DFT results

crystal  symmetry  case  theory  binding energy of a single interstitial Be atom [eV]  ΔV on adding one Be atom [Å³]  total magnetic moment of the cell with one extra Be atom relative to the pristine cell [μB]
HfTi$_{2}$C$_{3}$  Immm, orthorhombic  point defect Be$_{\mathrm{i}}$  r2SCAN  -2.01  7.9  0.00
ZrNb$_{5}$C$_{4}$  C2/m, monoclinic  point defect Be$_{\mathrm{i}}$  r2SCAN  -0.29  7.5  0.00